Calculated properties

MnFe6Al5 in Cmmm by r²SCAN -> unit cell volume (Z = 2) 301.9 Å³, volume per atom 12.58 Å³
Zr2TaAl in Pmmm by r²SCAN -> unit cell volume (Z = 1) 79.84 Å³
Lu6In5TiO18 (lutetium indium titanium oxide) in Cm by r2SCANh -> unit cell volume (60 atoms) 799.8 Å³
Sc2InAlN4 (scandium indium aluminum nitride) in Pmmm by PET-OMat-S (machine-learned potential) -> unit cell volume 89.61 Å³, number of formula units Z 1, volume per atom 11.20 Å³
InAl7P2As6 in Pm by PET-OMAD-S (machine-learned potential) -> unit cell volume 365.6 Å³, number of formula units Z 1
Ga8As5Sb3 in R3m by PBEsol -> unit cell volume (hexagonal axes) 1193 Å³, number of formula units Z 3, volume per atom 24.85 Å³
YGa3N4 in Pm by RPBE -> unit cell volume 110.0 Å³, number of formula units Z 1
SrZrO3 (strontium zirconium oxide) in Cmcm by r2SCAN+rVV10 -> unit cell volume (40 atoms) 552.8 Å³
VCr3S6 (vanadium chromium sulfide) in R-3 by r2SCAN+rVV10 (remark: not the ground state) -> unit cell volume (hexagonal axes, 30 atoms) 521.9 Å³
Li2ScO6Cl in R-3 by SCAN+rVV10 -> unit cell volume (hexagonal axes) 269.6 Å³, number of formula units Z 3, volume per atom 8.988 Å³
MgSn5O6 in P4mm by PBE+D3(BJ) -> unit cell volume (12 atoms) 208.0 Å³, volume per atom 17.34 Å³
Bi4Se3SCl4 in Pm by r2SCAN+D4 -> unit cell volume 333.9 Å³, number of formula units Z 1, volume per atom 27.82 Å³
wurtzite CdTe in P63mc by PBE -> unit cell volume (Z = 2) 145.1 Å³
K2SnTe5 (potassium tin telluride) in I4/mcm by r2SCAN+rVV10 -> unit cell volume 1102 Å³, number of formula units Z 4, volume per atom 34.43 Å³
cubic perovskite SrSnO3 by rigid-ion Morse (force field) -> unit cell volume 67.32 Å³, number of formula units Z 1, volume per atom 13.46 Å³
Y-Hf-Ir compound YHfIr2 in P4/mmm by vdW-DF2 -> unit cell volume (Z = 1) 81.07 Å³, volume per atom 20.27 Å³
rock-salt CrN in Fm-3m by PBEsol (remark: not the ground state) -> unit cell volume (Z = 4) 66.65 Å³
MnFeTe2 in P-4m2 by vdW-DF-cx -> unit cell volume 83.78 Å³, number of formula units Z 1, volume per atom 20.95 Å³
TlLaSe2 (thallium lanthanum selenide) in R-3m by HSE06 -> unit cell volume (hexagonal axes, 36 atoms) 1180 Å³
Hg4SSe2Te in C2/m by PBEsol -> unit cell volume (16 atoms) 372.6 Å³
Os2CoGe in F-43m by SevenNet-0 (machine-learned potential) -> unit cell volume (16 atoms) 217.5 Å³, volume per atom 13.59 Å³
zinc-blende GaBi in F-43m by PBEsol -> unit cell volume 253.9 Å³, number of formula units Z 4
LiMg2NTe in P4/mmm by revTPSS -> unit cell volume (5 atoms) 80.19 Å³
KNaPdAs2 (potassium sodium palladium arsenide) in Cmcm by vdW-DF2 -> unit cell volume (20 atoms) 534.5 Å³, volume per atom 26.73 Å³
EuYN2 (europium yttrium nitride) in P4/mmm by r²SCAN -> unit cell volume 183.7 Å³, number of atoms in the cell 12, volume per atom 15.31 Å³
WMo3S8 (tungsten molybdenum sulfide) in Pmm2 by PBE+D3(BJ) -> unit cell volume 207.7 Å³, number of atoms in the cell 12
Zr2PtNi3In2 in P-4m2 by BLYP -> unit cell volume 139.0 Å³, number of atoms in the cell 8
Co-Cu-Zn-Al compound CoCuZnAl in Cmm2 by SevenNet-0 (machine-learned potential) (remark: doubtful: it relaxed to a cell whose proportions differ from the given one's by over 8%) -> unit cell volume (8 atoms) 99.83 Å³
CsLiTe (cesium lithium telluride) in Pnma by r2SCAN+SOC -> unit cell volume 483.0 Å³, number of formula units Z 4
Au-Co-Sn compound Au2CoSn in Fm-3m by LDA -> unit cell volume 256.9 Å³, number of formula units Z 4, volume per atom 16.05 Å³
PtMn3B2 (platinum manganese boride) in Fmm2 by HSE06 -> unit cell volume (24 atoms) 277.7 Å³
LaTe2 (lanthanum telluride) in Pma2 by r2SCAN+rVV10 -> unit cell volume 384.4 Å³, number of atoms in the cell 12, volume per atom 32.03 Å³